According to hybrid DFT (HSE06), Ce1 F8 Na2 Ni1 [P-1] has a calculated band gap E_g of 3.00 eV.

According to r2SCAN with HSE06 band edges, Sr vacancy in Sr5Ge2N6 [C2/c] (site 8f at 0.16 0.41 0.72) (remark: further charges may be stable) has a charge-state transition level (1-/2-) referenced to the VBM of 0.79 eV and a charge-state transition level (1-/2-) under the CBM of 1.71 eV.

According to PET-OMat-S+D3(BJ) (machine-learned potential), Ga4P3As [R3m] has a formation energy per atom of -0.37 eV/atom.

At the r2SCAN+U level, Ba2 Mn1 O8 P2 [P21/c] (T = 300 K) shows a median v_g (heat carriers) of 1.8 km s⁻¹.

According to r2SCAN+rVV10, Ga1 H1 Rb1 [R-3m] (in the KGaH lattice) has a DOS within ~0.2 eV of E_F of 0.043 states/eV per atom.

At the DFT (r2SCAN) level, a substitutionally disordered alloy of CuIn0.375Al0.625Se2 [I-42d] shows a mixing enthalpy of 6.2 meV atom⁻¹, a ΔH_mix/[x(1 − x)] of 0.105 eV per shared site, a ρ_calc of 5.15 g/cc and an excess volume relative to Vegard's law of -0.1 %.

According to HSE06+SOC, holes in Ba2CdB6O12 [R-3] has a max. power factor/τ (T = 300 K) of 16 ×10¹⁰ W/(m K² s), a max. power factor/τ (T = 600 K) of 21 ×10¹⁰ W/(m K² s) and a max. power factor/τ (T = 900 K) of 24 ×10¹⁰ W/(m K² s).

According to r2SCAN+SOC, Ca2 Ir2 Si1 [C2/c] (remark: The undoped crystal's own electrons and holes change the coefficient by 10 μV/K or more up to 10²¹ per cm³ at 300 K, up to 10²¹ at 600 K and up to 10²¹ at 900 K, and the second set's often at heavier doping and lower temperature too. Those values, of which some even have their sign reversed, hang on the overlap, and on giving electrons and holes the same relaxation time. HSE06 gives these bands no gap) has an undoped thermopower S at 300 K with relaxation time inversely proportional to the DOS of -11 μV K⁻¹, an undoped thermopower S at 600 K with relaxation time inversely proportional to the DOS of -13 μV K⁻¹ and an undoped thermopower S at 900 K with relaxation time inversely proportional to the DOS of -13 μV K⁻¹.

At the r2SCAN+rVV10 level, bilayer Mg(OH)2 shows a reversible work of separation per unit interface area of 0.544 J/m2, a shear stiffness of 68.1 GPa/nm and a z_min(upper-layer nuclei) − z_max(lower-layer nuclei) of 0.625 Å.

At the DFT (PBEsol) level, In3 P2 [R-3m] shows a DOS within ~0.2 eV of E_F of 0.258 states/eV per atom.

At the hybrid DFT (HSE06) level, Ca1 Lu2 O4 [Fd-3m] shows a calculated band gap E_g of 5.45 eV.

At the r2SCAN+rVV10 level, the Ta(110)/Sr-terminated SrVO3(001) interface shows an interfacial distance of 2.34 Å.